## columbite-type magnesium metaniobate, interstitial hydrogen (H_{i}), in the growth that favours it most
r2SCAN with HSE06 band edges results
E_form at the VBM (q = +1): -2.63 eV
E_form at the VBM (q = 0): 1.58 eV
E_form at the VBM (q = -1): 6.61 eV

## stannite Cu2ZnSiTe4, magnesium-for-copper substitution (Mg_{Cu}), in the growth that favours it most
r2SCAN+rVV10 with HSE06 band edges results
remark: further charges may be stable
E_form at the VBM (q = +1): 0.41 eV
E_form at the VBM (q = 0): 1.42 eV

## Ge5Si11 (P1), Ge vacancy, site 1a at 0.49 0.43 0.69, in the growth that favours it most
r2SCAN with HSE06 band edges results
E_form at the VBM (q = +1): 3.00 eV
E_form at the VBM (q = 0): 3.17 eV
E_form at the VBM (q = -1): 3.98 eV

## titanium pyroarsenate (C2/c), oxygen vacancy (V_{O}), site 8f at 0.24 0.01 0.92, in the growth that favours it most
r2SCAN with HSE06 band edges results
remark: further charges may be stable
E_form at the VBM (q = +2): -3.92 eV
E_form at the VBM (q = +1): -0.90 eV
E_form at the VBM (q = 0): 0.52 eV

## Mg2TeSe (Cm), N on Se's site, site 2a at 0.18 0 0.05, in the growth that favours it most
r2SCAN+rVV10 with HSE06 band edges results
remark: further charges may be stable
E_form at the VBM (q = 0): 2.14 eV
E_form at the VBM (q = -1): 2.67 eV

## As2SO6 (P21212), germanium-for-arsenic substitution (Ge_{As}), in the growth that favours it most
r2SCAN+rVV10 with HSE06 band edges results
E_form at the VBM (q = +1): 0.27 eV
E_form at the VBM (q = 0): 2.06 eV
E_form at the VBM (q = -1): 3.86 eV

## titanite-type CaAlTaO5, fluorine-for-oxygen substitution (F_{O}), site 4e at 0 0.07 0.25, in the growth that favours it most
r2SCAN with HSE06 band edges results
remark: further charges may be stable
E_form at the VBM (q = +1): -3.56 eV
E_form at the VBM (q = 0): 1.16 eV
E_form at the VBM (q = -1): 7.17 eV

## CuGa2AsSe2 (I-4m2), magnesium-for-gallium substitution (Mg_{Ga}), in the growth that favours it most
r2SCAN with HSE06 band edges results
E_form at the VBM (q = 0): 1.18 eV
E_form at the VBM (q = -1): 1.24 eV

## MgZnO2 (P3m1), interstitial O, in the growth that favours it most
r2SCAN with HSE06 band edges results
remark: further charges may be stable
E_form at the VBM (q = +1): 2.00 eV
E_form at the VBM (q = 0): 2.79 eV
E_form at the VBM (q = -1): 5.72 eV
E_form at the VBM (q = -2): 8.53 eV

## ordered Hg0.25Zn0.75Te (Pmn21), tellurium antisite on the zinc site (Te_{Zn}), site 2a at 0 0.83 0.5, in the growth that favours it most
r2SCAN+rVV10 with HSE06 band edges results
E_form at the VBM (q = +2): 1.15 eV
E_form at the VBM (q = +1): 1.30 eV
E_form at the VBM (q = 0): 1.65 eV
E_form at the VBM (q = -1): 2.94 eV
E_form at the VBM (q = -2): 3.95 eV

## Ba3Sr4O7 (Immm), strontium self-interstitial (Sr_{i}), in the growth that favours it most
r2SCAN with HSE06 band edges results
remark: further charges may be stable
E_form at the VBM (q = 0): 6.01 eV

## Y3ScO6 (Cmc21), fluorine-for-oxygen substitution (F_{O}), site 8b at 0.16 0.01 0.27, in the growth that favours it most
r2SCAN with HSE06 band edges results
remark: further charges may be stable
E_form at the VBM (q = +1): -4.35 eV

## Rb4Th2(P2Se6)3 (P-1), bromine-for-selenium substitution (Br_{Se}), site 2i at 0.27 0.03 0.98, in the growth that favours it most
r2SCAN+rVV10 with HSE06 band edges results
E_form at the VBM (q = +1): -0.09 eV
E_form at the VBM (q = 0): 1.14 eV
E_form at the VBM (q = -1): 2.15 eV

## rock-salt strontium monosulfide, phosphorus-for-sulfur substitution (P_{S}), in the growth that favours it most
r2SCAN+rVV10 with HSE06 band edges results
E_form at the VBM (q = +3): -0.16 eV
E_form at the VBM (q = +2): 0.41 eV
E_form at the VBM (q = +1): 0.54 eV
E_form at the VBM (q = 0): 1.17 eV
E_form at the VBM (q = -1): 2.78 eV

## Tb3CuSiSe7 (P63), Tb on Cu's site, in the growth that favours it most
r2SCAN with HSE06 band edges results
remark: further charges may be stable
E_form at the VBM (q = +2): -0.32 eV

## digallium pentatelluride (Cmc21), bromine-for-tellurium substitution (Br_{Te}), site 4a at 0 0.14 0.57, in the growth that favours it most
r2SCAN+rVV10 with HSE06 band edges results
E_form at the VBM (q = +1): 0.00 eV
E_form at the VBM (q = -1): 1.86 eV

## Al11O15N (P1), aluminum vacancy (V_{Al}), site 1a at 0.27 0.75 0.74, in the growth that favours it most
r2SCAN with HSE06 band edges results
E_form at the VBM (q = +1): 7.38 eV
E_form at the VBM (q = 0): 7.61 eV
E_form at the VBM (q = -2): 10.94 eV
E_form at the VBM (q = -3): 15.12 eV

## ZnBeSe2 (I-42d), selenium antisite on the zinc site (Se_{Zn}), in the growth that favours it most
r2SCAN with HSE06 band edges results
E_form at the VBM (q = +2): 0.95 eV
E_form at the VBM (q = +1): 1.16 eV
E_form at the VBM (q = 0): 1.93 eV
E_form at the VBM (q = -1): 4.01 eV
E_form at the VBM (q = -2): 6.46 eV

## Li2B6O9F2 (Cc), interstitial F, in the growth that favours it most
r2SCAN with HSE06 band edges results
E_form at the VBM (q = 0): 2.31 eV
E_form at the VBM (q = -1): 4.39 eV

## PdB2O4 (I-42d), O vacancy, site 8d at 0.25 0.25 0.12, in the growth that favours it most
r2SCAN with HSE06 band edges results
remark: further charges may be stable
E_form at the VBM (q = +2): 0.85 eV
E_form at the VBM (q = +1): 1.68 eV
E_form at the VBM (q = 0): 4.02 eV

## SrY2Si3O10 (P-1), Y on Sr's site, in the growth that favours it most
r2SCAN with HSE06 band edges results
E_form at the VBM (q = +1): -3.91 eV
E_form at the VBM (q = -1): 8.19 eV
E_form at the VBM (q = -2): 14.80 eV
E_form at the VBM (q = -3): 21.56 eV

## CsCuS4 (P212121), O on S's site, site 4a at 0.18 0.9 0.1, in the growth that favours it most
r2SCAN+rVV10 with HSE06 band edges results
remark: further charges may be stable
E_form at the VBM (q = +2): 1.87 eV
E_form at the VBM (q = 0): 1.46 eV

## HgGa4As4Se (R3m), carbon-for-arsenic substitution (C_{As}), site 3a at 0 0 0.85, in the growth that favours it most
r2SCAN+rVV10 with HSE06 band edges results
E_form at the VBM (q = 0): 3.00 eV
E_form at the VBM (q = -1): 3.02 eV

## Bi3InSn2Se8 (C2/m), Sb on Sn's site, in the growth that favours it most
r2SCAN+rVV10 with HSE06 band edges results
E_form at the VBM (q = +1): -0.50 eV
E_form at the VBM (q = 0): 0.15 eV